{"compound": "PuOCl2", "space_group": "Immm, no. 71", "method": "r²SCAN+rVV10", "mean electron mass [m_e]": 3.40}
{"compound": "Na2CrMoO4", "space_group": "P2/m, no. 10", "method": "r²SCAN+U", "mean electron mass [m_e]": 1.70}
{"compound": "In2O3", "space_group": "C2/m", "method": "SCAN+rVV10", "mean electron mass [m_e]": 0.15, "measured": "In2O3 (Ia-3): electron mass 0.3 m_e (crystalline)"}
{"compound": "BaAgCd2F8", "space_group": "P-1", "method": "r²SCAN", "mean electron mass [m_e]": 37.00}
{"compound": "Li3YSe3", "space_group": "R-3", "method": "r²SCAN", "mean electron mass [m_e]": 1.20}
{"compound": "Ce6TiSi2S14", "space_group": "P3", "method": "r²SCAN", "mean electron mass [m_e]": 3.50}
{"compound": "Cs2RhBr4F2", "space_group": "I4/mmm, no. 139", "method": "r²SCAN+rVV10", "mean electron mass [m_e]": 7.40}
{"compound": "K2TbTmO4", "space_group": "P2/m, no. 10", "method": "r²SCAN", "mean electron mass [m_e]": 0.70}
{"compound": "C26H26S2", "space_group": "P-1", "method": "optB88-vdW", "remark": "doubtful", "mean electron mass [m_e]": 3.41}
{"compound": "RbSrI2Cl", "space_group": "P4/mmm", "method": "r²SCAN+rVV10", "mean electron mass [m_e]": 0.39}
{"compound": "CdAt2", "space_group": "R-3m, no. 166", "method": "r²SCAN+rVV10", "mean electron mass [m_e]": 0.29}
{"compound": "Zn3MnS4", "space_group": "Pmn2_1, no. 31", "method": "r²SCAN", "mean electron mass [m_e]": 0.40}
{"compound": "Sb4Te3Se3", "space_group": "Cm, no. 8", "method": "r²SCAN+rVV10", "mean electron mass [m_e]": 0.25}
{"compound": "Hf2P2Se", "space_group": "P-3m1, no. 164", "method": "TASK", "remark": "doubtful", "mean electron mass [m_e]": 0.38}
{"compound": "CIN", "space_group": "R3m, no. 160", "method": "MN15-L", "mean electron mass [m_e]": 0.74}
{"compound": "Li3La3Pd2PtSi3", "space_group": "Imm2, no. 44", "system": "constrained to the Li3Sc3Pd2PtSi3 lattice", "method": "r²SCAN", "remark": "doubtful", "mean electron mass [m_e]": 0.63}
{"compound": "BaSrBr4", "space_group": "R-3m, no. 166", "method": "r²SCAN+rVV10", "mean electron mass [m_e]": 0.53}
{"compound": "Hg2TeBr3", "space_group": "P21/c", "method": "r²SCAN+rVV10", "mean electron mass [m_e]": 0.80}
{"compound": "LiHfRhGe", "space_group": "F-43m, no. 216", "method": "WC", "mean electron mass [m_e]": 0.54}
{"compound": "2H-strontium cobaltate", "method": "r²SCAN+U", "mean electron mass [m_e]": 8.60}
{"compound": "Ba3GaO5", "space_group": "I4/mcm, no. 140", "method": "HSE06", "mean electron mass [m_e]": 1.70}
{"compound": "Rb3KAu2As2", "space_group": "Pm, no. 6", "method": "r²SCAN+rVV10", "mean electron mass [m_e]": 0.35}
{"compound": "YNbO4 (yttrium orthoniobate)", "space_group": "Cmcm, no. 63", "method": "TASK", "mean electron mass [m_e]": 1.06}
{"compound": "C10H18Br2N4Te2Sn", "space_group": "P-1, no. 2", "method": "r²SCAN+D3(BJ)", "remark": "doubtful", "mean electron mass [m_e]": 1.66}